Simulation summary

| Crystal | Symmetry | System | Functional | Remark | Result |
|---|---|---|---|---|---|
| (001)-oriented Cu$_{2}$CdSiS$_{4}$ surface | I-42m | slab: large | the study of adsorption in HSE06+D4 (starting from r2SCAN's structures) | - | ΔE$_{ads}$ of H (HSE06-D4) 1.43 eV |
| (111)-oriented LiIrB surface | Fddd | - | the study of adsorption in HSE06+D4 (starting from r2SCAN's structures) | on one of two sides that nearly tie | ΔE$_{ads}$ of H (HSE06-D4) -1.45 eV; HSE06-D4 adsorption energy of H relative to that of S 1.29 eV |
| (10-10)-oriented MAX-phase niobium gallium carbide surface | - | - | the study of adsorption in HSE06+D4 (starting from r2SCAN's structures) | - | ΔE$_{ads}$ of H (HSE06-D4) -0.49 eV |
| Tl$_{3}$TaSe$_{4}$ (thallium tantalum selenide) | I-43m | (110) face | the study of adsorption in HSE06+D4 (starting from r2SCAN+rVV10's structures) | - | ΔE$_{ads}$ of H (HSE06-D4) 1.57 eV |